Crystal & Symmetry & Functional & Result \\
\hline
rhombohedral MnHgSe2 & R-3m, #166 & HSE06 & unit-cell volume (hexagonal axes, 12 atoms) 307.2 Å³ \\
Ca3BaO & Pm-3m & SevenNet-0 (machine-learned potential) & unit-cell volume 146.5 Å³; number of formula units Z 1 \\
cubic IrPSe & P2_13, #198 & r2SCAN & unit-cell volume 198.1 Å³; number of atoms in the cell 12 \\
phase II cesium nitrate & - & PBE & unit-cell volume (45 atoms) 861.7 Å³ \\
tetragonal MnFe2Ru & I4/mmm, #139 & PBEsol & unit-cell volume (Z = 2) 87.26 Å³; volume per atom 10.91 Å³ \\
rhombohedral Al2AsSb & R3m, #160 & CHGNet 0.3.0 (machine-learned potential) & unit-cell volume (hexagonal axes) 315.1 Å³; number of formula units Z 3; volume per atom 26.26 Å³ \\
cubic CeSn3 & Pm-3m, #221 & PBE0 & unit-cell volume (Z = 1) 106.7 Å³ \\
monoclinic TlCdFCl2 & P2_1/m, #11 & LDA & unit-cell volume (Z = 2) 229.6 Å³; volume per atom 22.96 Å³ \\